Compound & Symmetry & Method & Remark & Result \\
\hline
NiPt4 & I4/m & r2SCAN & - & net moment 2.49 μB per formula unit \\
orthorhombic Li₄TiO₄ & Cmcm & r²SCAN+rVV10 & - & magnetic moment 0.00 μB per formula unit \\
orthorhombic TiSi₂N₄ & Pnma & r2SCAN & - & net magnetic moment 0.00 μB per formula unit \\
orthorhombic Pa₇Fe & Cmcm & r2SCAN & - & magnetic moment per formula unit 0.00 μB \\
BaRu2SnO6 & P4/mmm & r2SCAN & another spin order may be lower & total spin moment 4.27 μB per formula unit \\
tetragonal Sr₂FeAlO₆ & P4/mmm & r2SCAN & - & magnetic moment 0.00 μB per formula unit \\
tetragonal Ca₄Hf₃RuO₁₂ & P4/mmm & HSE06 & another spin order may be lower & magnetic moment 2.08 μB/formula unit \\
cubic Cs₂LiAlF₆ & Fm-3m & r2SCAN & - & magnetic moment per formula unit 0.00 μB \\
rhombohedral NiFe & R-3m & HSE06 & - & total spin moment 3.84 μB per formula unit \\
orthorhombic Mg₃V₂O₈ & Cmce & r2SCAN & - & total magnetic moment 0.00 μB/formula unit \\
monoclinic K₂SnH₂S₃ & Cm & r²SCAN+rVV10 & - & total spin moment per formula unit 0.00 μB \\
rutile VO₂ & P4₂/mnm & LDA & - & magnetic moment 0.94 μB/formula unit \\
rhombohedral La₂Ni₃Ir & R-3m & r2SCAN & - & magnetic moment per formula unit 0.00 μB \\
Hf3Mn2Co2 & C2/m & r2SCAN & another spin order may be lower & total magnetic moment 8.20 μB/formula unit \\
tetragonal KNaGdTaO₅ & P4/nmm & r2SCAN & the magnetic order is undecided & total magnetic moment 7.00 μB per formula unit \\
Rh2Ni12CuAg & Cmmm & PBEsol & another spin order may be lower & net moment 8.78 μB/formula unit \\
W6FeNi & Pm-3 & PBE & another spin order may be lower & magnetic moment 2.20 μB/formula unit \\
cubic UAuCu₄ & F-43m & PBEsol & doubtful: a reported test of magnetic order or of stability may not show what is said of it; other calculations of this phase find no net moment & net magnetic moment 1.23 μB/formula unit \\
tetragonal CdBeF₄ & I4₁/amd & r2SCAN & - & total spin moment 0.00 μB per formula unit \\
orthorhombic ScHf₂V & Pmm2 & PBEsol & another spin order may be lower & magnetic moment 0.92 μB per formula unit \\
monoclinic K₄Mn₃H₂S₆ & C2 & r2SCAN & - & net magnetic moment 5.00 μB/formula unit \\
Li2ScMnSe4 & P2/m & HSE06 & - & total spin moment 4.0 μB/formula unit \\
tetragonal Pb₂VO₄ & I4/mmm & PBEsol+SOC & other calculations of this phase find no net moment & magnetic moment 0.95 μB per formula unit \\
monoclinic Hf₃Te & C2/m & r2SCAN & the magnetic order is undecided & total spin moment per formula unit 0.38 μB \\
trigonal Pb₂MnI₆ & P-31m & r²SCAN+rVV10+SOC & other calculations of this phase find no net moment & magnetic moment 5.00 μB/formula unit \\
BaTl2 & P63/mmc & PBE & - & net moment per formula unit 0.00 μB \\
Al2GeS & I-42d & r2SCAN & - & total spin moment 0.00 μB per formula unit \\
rhombohedral CrZnO₂ & R-3m & TM & another spin order may be lower & magnetic moment 2.57 μB/formula unit \\
triclinic NbKrIBr₄ & P-1 & r²SCAN+rVV10 & - & net magnetic moment 0.00 μB/formula unit \\
tetragonal NaEuIr₄P₄ & P4/mmm & r2SCAN & - & magnetic moment 7.04 μB/formula unit \\
orthorhombic CeTiN₂ & Pnma & r2SCAN & the magnetic order is undecided & total magnetic moment 0.18 μB per formula unit \\
FeCo3 & P-6m2 & r2SCAN & - & magnetic moment 8.08 μB/formula unit \\